Computed values

crystal, symmetry, method, remark, result
GeSbS3, R-3, r²SCAN+D3(BJ), -, "unit-cell volume (hexagonal axes, 30 atoms) 711.8 Å³"
MoNiCu, "P-6m2, no. 187", PBEsol, -, unit-cell volume (Z = 1) 36.45 Å³; volume per atom 12.15 Å³
Cd4Sn2S3Te3, P3m1, PET-OMAD-S (machine-learned potential), -, unit-cell volume 291.5 Å³; number of formula units Z 1; volume per atom 24.30 Å³
Ra3As2S8, "P21/c, no. 14", r²SCAN+rVV10, -, unit-cell volume (Z = 4) 1462 Å³; volume per atom 28.11 Å³
corundum-type gallium oxide, -, r²SCAN+rVV10, -, unit-cell volume (hexagonal axes) 287.4 Å³; number of formula units Z 6
La3Ni2Zn2Si4, "Immm, no. 71", r2SCAN, -, unit-cell volume (Z = 2) 427.9 Å³
AgCuHgSnS4, "I-4, no. 82", WC, -, unit-cell volume 363.5 Å³; number of atoms in the cell 16
LaAuZnSb2, P3m1, AM05, -, unit-cell volume (Z = 1) 136.8 Å³
Ga4P3Sb, "Amm2, no. 38", PBE, -, unit-cell volume 370.8 Å³; number of formula units Z 2
MnFeAl4, "P4/mmm, no. 123", r2SCAN, -, unit-cell volume (Z = 1) 79.98 Å³
Hf2TiGeO8, "Cmmm, no. 65", r2SCAN, -, unit-cell volume 269.0 Å³; number of atoms in the cell 24
FeB-type zirconium monosilicide, -, LDA, -, unit-cell volume 135.6 Å³; number of atoms in the cell 8
tetragonal LaC2, I4/mmm, PET-OMAD-S (machine-learned potential), -, unit-cell volume 99.42 Å³; number of formula units Z 2; volume per atom 16.57 Å³
Sc3RhIn3Si2, P-62m, PBEsol, -, unit-cell volume 170.0 Å³; number of atoms in the cell 9; volume per atom 18.89 Å³
TaSi, Pnma, HSE12s+SOC, -, unit-cell volume 120.6 Å³; number of atoms in the cell 8; volume per atom 15.07 Å³
Ti6V7, R-3m, r2SCAN, -, unit-cell volume (hexagonal axes) 589.7 Å³; number of formula units Z 3; volume per atom 15.12 Å³
KTl2UTe4, P2/m, r²SCAN+rVV10, -, unit-cell volume 288.2 Å³; number of formula units Z 1
Li2SrGeS4, "I-42m, no. 121", HSE06, -, unit-cell volume (Z = 2) 336.2 Å³
BaAuSi, "P-6m2, no. 187", r2SCAN, -, unit-cell volume 81.63 Å³; number of atoms in the cell 3
HfGeO4, P21/m, PBEsol, -, unit-cell volume (12 atoms) 132.5 Å³; volume per atom 11.04 Å³
Bi2TeS2, P321, rev-vdW-DF2, -, unit-cell volume 2112 Å³; number of atoms in the cell 70
ordered Al0.5Ga0.5P0.5As0.5, "R3m, no. 160", PBE, -, unit-cell volume (hexagonal axes) 266.6 Å³; number of atoms in the cell 12; volume per atom 22.21 Å³
Lu2AsO2, "I4/mmm, no. 139", LDA, -, unit-cell volume (Z = 2) 161.4 Å³
RbK4CuSb2, R-3m, vdW-DF3-opt1, -, "unit-cell volume (hexagonal axes, Z = 3) 829.6 Å³"
NaCuO, "C2/m, no. 12", r2SCAN, -, unit-cell volume 198.5 Å³; number of formula units Z 4
La2PtZn7, "P-4m2, no. 115", r2SCAN, -, unit-cell volume 193.2 Å³; number of atoms in the cell 10
CuPt-ordered In2AsSb, "R3m, no. 160", PBEsol, -, unit-cell volume (hexagonal axes) 377.0 Å³; number of formula units Z 3; volume per atom 31.42 Å³
Cs2Na4CuAgO4, "Cmmm, no. 65", PBEsol, doubtful: it relaxed to a cell whose proportions differ from the given one's by over 8%, unit-cell volume (Z = 2) 437.1 Å³
B2 W0.5Mo0.5, "Pm-3m, no. 221", SCAN, -, unit-cell volume 31.12 Å³; number of atoms in the cell 2; volume per atom 15.56 Å³
Sc3PdNi2, "P4/mmm, no. 123", MACE-MPA-0 (machine-learned potential), -, unit-cell volume (6 atoms) 100.0 Å³
Al3Sn, P63/mmc, LDA, -, unit-cell volume (Z = 2) 149.8 Å³
iron monoaluminide (FeAl), "Pm-3m, no. 221", revTPSS, -, unit-cell volume (2 atoms) 23.32 Å³